Task: estimate the DFT-r2SCAN result for Ba5PtAuAl18 (space group Cm).
Answer: cell volume 1158 Å³ and number of formula units Z 2

Q: What does r2SCAN+rVV10 give for C10H17N3PbS2 (space group P-1)?
A: The cell volume is 639.5 Å³ and the number of atoms in the cell is 66.

Q: What does r2SCAN+rVV10 give for NpS2 (space group P-3m1)?
A: The cell volume (3 atoms) is 81.72 Å³.

Q: What does EAM (force field) give for Ni2Al (space group Pnma) (remark: doubtful: it relaxed to a cell whose proportions differ from the given one's by over 8%)?
A: The cell volume is 151.4 Å³, the number of formula units Z is 4 and the volume per atom is 12.62 Å³.

Q: What does SevenNet-l3i5 (machine-learned potential) give for Al2ScLaO6 (space group I-42m)?
A: The cell volume is 207.8 Å³ and the number of atoms in the cell is 20.

Task: estimate the DFT-r2SCAN result for ZrSrSi (space group I4/mmm).
Answer: cell volume (Z = 4) 320.0 Å³

Q: What does DFT-PBEsol give for Pb2GeSe3 (space group P-3m1)?
A: The cell volume (6 atoms) is 155.9 Å³.

Task: estimate the DFT-PBEsol result for Pb2Ag2LaSr (space group P-3m1).
Answer: cell volume (Z = 1) 165.1 Å³ and volume per atom 27.52 Å³

Task: estimate the DFT-PBEsol result for Sn2Ge7Si3 (space group P3m1).
Answer: cell volume 286.6 Å³ and number of atoms in the cell 12

Task: estimate the DFT-PBEsol result for potassium lutetium sulfide (space group R-3m).
Answer: cell volume (hexagonal axes, 12 atoms) 287.2 Å³

Q: What does PET-OMat-S (machine-learned potential) give for Y4As3N (space group Pm-3m)?
A: The cell volume is 180.0 Å³ and the number of atoms in the cell is 8.

Task: estimate the DFT-r2SCAN result for ThLaO2N (space group P3m1).
Answer: cell volume (5 atoms) 81.25 Å³ and volume per atom 16.25 Å³

Q: What does DFT-HSE06 give for NaLiZnTe2 (space group P3m1)?
A: The cell volume is 132.6 Å³ and the number of atoms in the cell is 5.

Task: estimate the r2SCAN+SOC result for Mo2Hf2C3 (space group I4/mmm).
Answer: cell volume (14 atoms) 175.8 Å³ and volume per atom 12.56 Å³

Task: estimate the DFT-r2SCAN result for SnB2O4 (space group R-3).
Answer: cell volume (hexagonal axes, Z = 9) 890.2 Å³ and volume per atom 14.13 Å³

Task: estimate the MACE-MPA-0 (machine-learned potential) result for MnPt2Fe (space group Cmmm).
Answer: cell volume 114.8 Å³ and number of atoms in the cell 8

Q: What does DFT-PBEsol give for In2NP (space group Pmn21)?
A: The cell volume is 158.5 Å³ and the number of formula units Z is 2.

Q: What does MEAM (force field) give for D019 Co3Ti?
A: The cell volume (Z = 2) is 92.67 Å³.

Q: What does DFT-r2SCAN give for Sn3TiO8 (space group Immm)?
A: The cell volume is 280.3 Å³ and the number of atoms in the cell is 24.

Q: What does DFT-r2SCAN give for InKP2S7 (space group C2)?
A: The cell volume is 564.0 Å³ and the number of formula units Z is 2.

Task: estimate the DFT-r2SCAN result for CoMgGe (space group Pnma).
Answer: cell volume 177.2 Å³, number of formula units Z 4 and volume per atom 14.77 Å³

Task: estimate the rev-vdW-DF2 result for Bi2Sc2Se4TeS (space group C2/m).
Answer: cell volume 542.0 Å³ and number of formula units Z 2

Q: What does DFT-PBEsol give for Mo3Ta (space group Fm-3m)?
A: The cell volume is 253.1 Å³ and the number of atoms in the cell is 16.

Q: What does rMS-RPBEl give for calcium carbonate (space group Imm2)?
A: The cell volume is 127.7 Å³, the number of formula units Z is 2 and the volume per atom is 12.77 Å³.

Task: estimate the DFT-r2SCAN result for Mn2K7O6Br3 (space group Cm).
Answer: cell volume 989.6 Å³, number of formula units Z 2 and volume per atom 27.49 Å³

Q: What does DFT-r2SCAN give for Sr2AgAu7 (space group P-4m2)?
A: The cell volume (10 atoms) is 225.8 Å³.

Task: estimate the PET-OMAD-S (machine-learned potential) result for calcium iodide (space group Pnnm).
Answer: cell volume (Z = 2) 238.0 Å³

Task: estimate the DFT-r2SCAN result for Ac2Cs2Se3S (space group Pm).
Answer: cell volume 304.7 Å³ and number of formula units Z 1

Q: What does DFT-r2SCAN give for BeNa2Si2O6 (space group Fdd2)?
A: The cell volume (264 atoms) is 3047 Å³.

Q: What does DFT-HSE06 give for ZnTa3 (space group Pm-3n)?
A: The cell volume is 136.1 Å³ and the number of atoms in the cell is 8.

Task: estimate the RPBE result for lanthanum tritelluride (space group Cmcm) (remark: it relaxed far from the starting structure).
Answer: cell volume (Z = 4) 626.7 Å³ and volume per atom 39.17 Å³

Task: estimate the DFT-PBEsol result for ordered Zr0.75Ti0.25O2 (space group Pmm2).
Answer: cell volume (12 atoms) 129.7 Å³